Simulation summary

We ran r2SCAN meta-GGA on SnInSc₄N (Cmcm) and found that its calculated VBM–CBM gap is 0.00 eV.
When FeKO₃ (R3) is calculated with r2SCAN meta-GGA, the largest single-site spin moment (m_max) is 2.427 Bohr magnetons.
We ran DFT (PBEsol) on Cr₄VZr (F4̄3m) and found that its enthalpy of formation is 0.03 eV atom⁻¹.
We ran r2SCAN meta-GGA on LaGe₃ (P6₃/mmc) and found that its 450 nm reflectance is 60 %, its 550 nm reflectance is 65 %, its 633 nm reflectance is 63 % and its 650 nm reflectance is 62 %.
We ran r2SCAN meta-GGA on La2Cu (Cmcm) and found that its ωp is 3.66 eV, its root-mean-square Fermi velocity is 3.51 ×10⁵ m/s, its bulk resistivity × electron mean free path is 14.0 ×10⁻¹⁶ Ω m², its ωp,min is 2.99 eV, its largest principal value of ωp is 4.19 eV and its ρ0λ along the best axis is 10.8 ×10⁻¹⁶ Ω m².
When AlCdB₄ (Immm) is calculated with PBEsol+D3, the calculated VBM–CBM gap is 0.00 eV.
We ran G0W0+BSE on Sc₂H₂FBr₃ (P3m1) (+6.75% shear deformation between [112̄0] and [0001]) and found that its ground-state direct-exciton binding energy is 0.576 eV, its lowest bright exciton energy is 4.413 eV and its refractive index n at 589 nm with electron-hole interaction is 2.295.
We ran r2SCAN+rVV10 on Cd₄TeSe₂S (I4̄2m) and found that its highest lattice vibrational frequency is 285 cm-1, its highest longitudinal-optic mode frequency at the Brillouin zone centre is 285 cm-1, its mean vibrational frequency is 130 cm-1, its first-moment Debye temperature is 250 K, its largest gap in the vibrational density of states (VDOS) is 66 cm-1 and its ZPVE is 24.2 meV atom⁻¹.
When Mg₂CaSbAs (P3m1) is calculated with HSE06 with spin–orbit coupling, the intrinsic electrical conductivity in the a direction divided by the relaxation time at 900 K is 0.0029 ×10¹⁸ per Ω m s and the σc/τ (undoped, 900 K) is 0.00097 ×10¹⁸ per Ω m s.
We ran rSCAN on pyrite-type platinum pernitride (remark: doubtful: it includes the strain energy of another functional's geometry) and found that its enthalpy of formation is 0.32 eV atom⁻¹.
We ran r2SCAN meta-GGA on rock-salt magnesium telluride (ε_biax = +4.5% in the (111) plane, all other strains zero) and found that its E_strained − E_unstrained is 37.04 meV atom⁻¹ and its mean in-plane normal stress in the tension-positive convention is 4.565 GPa.
We ran DFT (PBEsol) on magnesium tantalate (Amm2) (remark: doubtful) and found that its harmonic mean of the directional hole effective masses is 3.400 m0.